Calculated properties

With PBEsol, we obtain for tetragonal ZrAu₃ (space group #139) a (ρλ)_avg over directions of 11.40 10⁻¹⁶ Ω m², a product of resistivity and electron mean free path in the ab plane of 10.10 10⁻¹⁶ Ω m², a c-axis resistivity–mean free path product of 15.36 10⁻¹⁶ Ω m², a Poisson's ratio (Hill) of 0.384, a polycrystalline longitudinal elastic wave velocity v_l of 3.781 km/s and a S-wave velocity of the polycrystalline material of 1.640 km/s.
Calculations on W2MoNi (space group P4/mmm) with PBEsol yield a (ρλ)_avg over directions of 6.014 10⁻¹⁶ Ω m², a product of resistivity and electron mean free path in the ab plane of 5.907 10⁻¹⁶ Ω m², a c-axis resistivity–mean free path product of 6.240 10⁻¹⁶ Ω m², a Poisson's ratio (Hill) of 0.360, a polycrystalline longitudinal elastic wave velocity v_l of 5.127 km/s and a S-wave velocity of the polycrystalline material of 2.396 km/s.